DFT results

We ran r2SCAN on monoclinic Na3PuO4(O2) (P21/c) and found that its energy of formation is -1.96 eV/atom.
We ran r2SCAN on tetragonal Sr2MnPd3As4 (P-4m2) and found that its states at the Fermi level is 0.31 per eV per atom.
When p-type carriers in cubic ordered Cd0.25Zn0.75Te (P-43m) is calculated with r²SCAN + spin-orbit coupling, the highest power factor over relaxation time (with a coefficient of at least 100 microvolt per K, 900 K) is 33 ×10¹⁰ W/(m K² s).
We ran r2SCAN on hexagonal Ce3MgAlS7 (P63) (T = 600 K) and found that its frequency below which heat is carried (50%) is 37 cm-1 and its frequency below which heat is carried (90%) is 126 cm-1.
When trigonal HfNbPtS6 (P3m1) ((0001) plane strained biaxially by -1.5%) is calculated with rev-vdW-DF2, the density of states within about 0.2 eV of the Fermi level is 0.281 states/eV per atom, the energy relative to the unstrained cell is 5.511 meV/atom and the mean in-plane stress, positive in tension is -2.894 GPa.
When O-site Cl in B4 ZnO is calculated with HSE06, the net spin moment (charge +1) is 0 μB.
When Ga substituting for Cr in Cr3Ge (Pm-3n) (1 in 24) is calculated with HSE06, the density of states within about 0.4 eV of the Fermi level is 0.497 states/eV per atom.
We ran MN15-L on InAu2Sb (P4/mmm) (-0.5% uniaxial strain along [100]) and found that its density of states within about 0.2 eV of the Fermi level is 0.411 states/eV per atom and its mean Fermi velocity is 10.49 10⁵ m/s.